CaPdO3 in Pnma
functional: r2SCAN + spin-orbit coupling
hole-band spin splitting: 0.00 meV
k-linear spin-splitting coefficient of the valence band: 0.00 eV Å
conduction-band spin splitting Δ_c: 0.00 meV
linear spin-splitting coefficient of the conduction band: 0.00 eV Å

Na₂Li₂TcO₄ in C2/m, No. 12
functional: r2SCAN meta-GGA
effective mass of electrons along the crystallographic a axis: 18 m₀
electron effective mass along the b axis: 35 m₀

Li₄P₂S₆ in P3̄m1, No. 164
functional: HSE06 hybrid DFT
ε_inf: 4.83
refractive index: 2.20
refractive index anisotropy (Δn): 0.192
R (below E_g): 0.140
α_e: 28.4 Å³ per formula unit

PtCu₆Zn₂ in C2/m, No. 12
functional: r2SCAN meta-GGA
Fermi-level DOS including spin-orbit effects: 0.27 per eV per atom
cohesive energy with SOC: 3.64 eV per atom

a-Al₀.₉Si₀.₁O₁.₅₅ gate dielectric on 1L-WS₂
functional: r2SCAN with hybrid band edges
remark: a learned potential made the glass; this method failed its lab check
conduction band offset (insulator relative to the semiconductor): 1.955 eV
valence band offset (barrier for holes): 3.457 eV

NaAuCdSiS₂Se₂ in P1, No. 1
functional: TASK
electron effective mass: 0.35 m₀

CaSc₂O₄ in Cmcm, No. 63, point defect Vac_Sc, growth conditions giving the lowest defect formation energy
functional: r2SCAN with HSE06 band edges
remark: further charges may be stable
formation energy with the Fermi level at midgap: 2.28 eV

In₃₂GeP₃₁ in P4̄3m, No. 215, (110) face
functional: r2SCAN+rVV10
specific surface energy: 0.84 J m-2